Simulation summary

r2SCAN run on ZnCa3 in Pnma finished: daylight through a 10 nm film = 57 %, width of hyperbolic range = 0.00 eV, mean interband ε2 from 800 to 2500 nm = 32
r2SCAN run on InCa4O5 in I4/m finished: daylight through a 10 nm film = 97 %, width of hyperbolic range = 1.49 eV, mean interband ε2 from 800 to 2500 nm = 0.00
r2SCAN run on TaHf4Sc3N8 in R-3m finished: daylight through a 10 nm film = 73 %, width of hyperbolic range = 0.00 eV, mean interband ε2 from 800 to 2500 nm = 33
r2SCAN run on Sc2CH2 in P-3m1 finished: daylight through a 10 nm film = 33 %, width of hyperbolic range = 0.00 eV, mean interband ε2 from 800 to 2500 nm = 1.7
r2SCAN run on RuLaPO in P4/nmm finished: daylight through a 10 nm film = 35 %, width of hyperbolic range = 0.42 eV, mean interband ε2 from 800 to 2500 nm = 2.3
r2SCAN+rVV10 run on BaK3Rb2Br6 in C2/m finished: daylight through a 10 nm film = 95 %, width of hyperbolic range = 0.49 eV, mean interband ε2 from 800 to 2500 nm = 0.53
r2SCAN run on Sr4AgAu in P4/mmm finished: daylight through a 10 nm film = 53 %, width of hyperbolic range = 0.00 eV, mean interband ε2 from 800 to 2500 nm = 24
r2SCAN run on Ba2Au3Sn in Pmm2 finished: daylight through a 10 nm film = 39 %, width of hyperbolic range = 0.00 eV, mean interband ε2 from 800 to 2500 nm = 24
r2SCAN run on Ta3TiSc4N8 in R-3m finished: daylight through a 10 nm film = 57 %, width of hyperbolic range = 0.18 eV, mean interband ε2 from 800 to 2500 nm = 18
r2SCAN+rVV10 run on Ca2S in R-3m finished: daylight through a 10 nm film = 85 %, width of hyperbolic range = 0.51 eV, mean interband ε2 from 800 to 2500 nm = 11
r2SCAN run on Ag2MgSr2 in C2/m finished: daylight through a 10 nm film = 46 %, width of hyperbolic range = 0.00 eV, mean interband ε2 from 800 to 2500 nm = 38
r2SCAN run on Ga2Ca3Si2 in Immm finished: daylight through a 10 nm film = 28 %, width of hyperbolic range = 0.62 eV, mean interband ε2 from 800 to 2500 nm = 9.2
r2SCAN run on tetragonal LaC2 in I4/mmm finished: daylight through a 10 nm film = 89 %, width of hyperbolic range = 0.05 eV, mean interband ε2 from 800 to 2500 nm = 2.9
r2SCAN+rVV10 run on Y3As2Te in P-3m1 finished: daylight through a 10 nm film = 58 %, width of hyperbolic range = 0.30 eV, mean interband ε2 from 800 to 2500 nm = 8.5
r2SCAN run on NbBi2CaO8 in Cmmm finished: daylight through a 10 nm film = 80 %, width of hyperbolic range = 0.63 eV, mean interband ε2 from 800 to 2500 nm = 1.0
r2SCAN run on ordered Hf0.375Zr0.625N in R-3m finished: daylight through a 10 nm film = 63 %, width of hyperbolic range = 0.00 eV, mean interband ε2 from 800 to 2500 nm = 16
r2SCAN+rVV10 run on InMgAs in R-3m finished: daylight through a 10 nm film = 17 %, width of hyperbolic range = 0.09 eV, mean interband ε2 from 800 to 2500 nm = 4.3
r2SCAN+rVV10 run on monoclinic TaS3 in P21/m finished: daylight through a 10 nm film = 49 %, width of hyperbolic range = 0.61 eV, mean interband ε2 from 800 to 2500 nm = 2.7
r2SCAN run on ZnCa2 in I4/mcm finished: daylight through a 10 nm film = 62 %, width of hyperbolic range = 0.00 eV, mean interband ε2 from 800 to 2500 nm = 24
r2SCAN run on In3NiCa2 in Pmm2 finished: daylight through a 10 nm film = 29 %, width of hyperbolic range = 0.00 eV, mean interband ε2 from 800 to 2500 nm = 26
r2SCAN+rVV10 run on ScSe (scandium monoselenide) in Cmcm finished: daylight through a 10 nm film = 72 %, width of hyperbolic range = 0.12 eV, mean interband ε2 from 800 to 2500 nm = 14
r2SCAN run on AuCuY in P-6m2 finished: daylight through a 10 nm film = 48 %, width of hyperbolic range = 0.00 eV, mean interband ε2 from 800 to 2500 nm = 41
r2SCAN run on SrYS2 in R-3m finished: daylight through a 10 nm film = 90 %, width of hyperbolic range = 0.00 eV, mean interband ε2 from 800 to 2500 nm = 3.6